DFT results

PrCd3P3 (praseodymium cadmium phosphide) [P6_3/mmc] was studied in r2SCAN + spin-orbit coupling (remark: The undoped crystal's own electrons and holes change the coefficient by 10 μV/K or more up to 10¹⁸ per cm³ at 600 K and up to 10¹⁹ at 900 K, and the second set's often at heavier doping and lower temperature too. Those values hang on the gap, and on giving electrons and holes the same relaxation time. r2SCAN usually makes a gap too narrow. In the DFT code and without spin-orbit coupling, HSE06 gives these bands a gap of 0.98 eV), where its undoped conductivity over relaxation time (a, 300 K) equals 1.9e-05 ×10¹⁸ per Ω m s, its undoped conductivity over relaxation time (a, 600 K) equals 0.025 ×10¹⁸ per Ω m s and its undoped conductivity over relaxation time (a, 900 K) equals 0.37 ×10¹⁸ per Ω m s.
F1 P3 Sr5 [P6_3/mcm] was studied in r2SCAN + spin-orbit coupling, where its undoped conductivity over relaxation time (a, 900 K) equals 0.0027 ×10¹⁸ per Ω m s and its undoped conductivity over relaxation time (c, 900 K) equals 0.0086 ×10¹⁸ per Ω m s.
Within r2SCAN + spin-orbit coupling, Ba1 Cu1 S2 Se1 Y1 [Cmcm] is found to have a undoped conductivity over relaxation time (900 K) of 0.0017 ×10¹⁸ per Ω m s.
Within r2SCAN + spin-orbit coupling, C2H6Ag2N12 [C2/c] (remark: The undoped crystal's own electrons and holes change the coefficient by 10 μV/K or more up to 10¹⁸ per cm³ at 600 K and up to 10¹⁹ at 900 K, and the second set's often at heavier doping and lower temperature too. Those values hang on the gap, and on giving electrons and holes the same relaxation time. r2SCAN usually makes a gap too narrow. HSE06 gives these bands a gap of 1.70 eV) is found to have a undoped conductivity over relaxation time (second, 600 K) of 0.0036 ×10¹⁸ per Ω m s, a undoped conductivity over relaxation time (second, 900 K) of 0.067 ×10¹⁸ per Ω m s, a undoped conductivity over relaxation time (third, 600 K) of 0.0032 ×10¹⁸ per Ω m s and a undoped conductivity over relaxation time (third, 900 K) of 0.049 ×10¹⁸ per Ω m s.
AgCd2InSe4 (silver cadmium indium selenide) [I-42m] was studied in r2SCAN + spin-orbit coupling (remark: The undoped crystal's own electrons and holes change the coefficient by 10 μV/K or more up to 10¹⁹ per cm³ at 900 K, and the second set's often at heavier doping and lower temperature too. Those values hang on the gap, and on giving electrons and holes the same relaxation time. r2SCAN usually makes a gap too narrow. HSE06 gives these bands a gap of 1.13 eV), where its undoped conductivity over relaxation time (600 K) equals 0.0076 ×10¹⁸ per Ω m s and its undoped conductivity over relaxation time (900 K) equals 0.11 ×10¹⁸ per Ω m s.
Within r2SCAN + spin-orbit coupling, SrAgP [P63/mmc] (remark: The undoped crystal's own electrons and holes change the coefficient by 10 μV/K or more up to 10¹⁸ per cm³ at 600 K and up to 10¹⁹ at 900 K, and the second set's often at heavier doping and lower temperature too. Those values hang on the gap, and on giving electrons and holes the same relaxation time. r2SCAN usually makes a gap too narrow. HSE06 gives these bands a gap of 0.89 eV) is found to have a undoped conductivity over relaxation time (a, 300 K) of 3.4e-05 ×10¹⁸ per Ω m s, a undoped conductivity over relaxation time (a, 600 K) of 0.045 ×10¹⁸ per Ω m s, a undoped conductivity over relaxation time (a, 900 K) of 0.62 ×10¹⁸ per Ω m s, a undoped conductivity over relaxation time (c, 300 K) of 6.2e-06 ×10¹⁸ per Ω m s, a undoped conductivity over relaxation time (c, 600 K) of 0.0078 ×10¹⁸ per Ω m s and a undoped conductivity over relaxation time (c, 900 K) of 0.11 ×10¹⁸ per Ω m s.
As3 Ga3 In2 S3 [Pmm2] was studied in r2SCAN + spin-orbit coupling, where its undoped conductivity over relaxation time (a, 900 K) equals 0.0034 ×10¹⁸ per Ω m s, its undoped conductivity over relaxation time (b, 900 K) equals 0.0021 ×10¹⁸ per Ω m s and its undoped conductivity over relaxation time (c, 900 K) equals 0.0022 ×10¹⁸ per Ω m s.
Within r2SCAN + spin-orbit coupling, As1 Ge1 Se1 [Pnna] is found to have a undoped conductivity over relaxation time (900 K) of 0.00025 ×10¹⁸ per Ω m s.